formula  space group  functional  computed direct band gap [eV]
GaBAs2  R3m, No. 160  HSE06  1.005